Calculated properties

formula  symmetry  method  result
rhombohedral InAlN$_2$  R-3m  SCAN  volume of the conventional unit cell (hexagonal axes) 124.7 Å³; number of atoms in the cell 12
tetragonal GaBiAg$_2$Se$_4$  I-4  vdW-DF3-opt2  volume of the conventional unit cell 452.4 Å³; number of atoms in the cell 16